Calculated properties

- Mn3Fe3(PO4)4 in P21: r2SCAN unit-cell volume (Z = 2) 612.0 Å³
- SrCaZr2O6 in Pmn21: rigid-ion Morse (force field) volume of the unit cell 269.4 Å³, number of formula units Z 2
- Pd2RuSi4 in R-3m, No. 166: MACE-MPA-0 (machine-learned potential) unit cell volume (hexagonal axes, 21 atoms) 323.7 Å³, volume per atom 15.42 Å³
- OsW2B in Pnma, No. 62: r2SCAN unit cell volume 206.1 Å³, number of formula units Z 4
- hcp Dy in P63/mmc: vdW-DF3-opt2 volume of the conventional unit cell (2 atoms) 60.56 Å³, volume per atom 30.28 Å³
- Cd5MgSe6 in P3m1, No. 156: PET-MAD-S 1.6 (machine-learned potential) unit cell volume (Z = 1) 340.9 Å³, volume per atom 28.41 Å³
- Nb2Ti7 in P-6m2, No. 187: PBE cell volume 156.3 Å³, number of formula units Z 1
- copper gallium oxide in P21, No. 4: r2SCAN unit cell volume (16 atoms) 190.6 Å³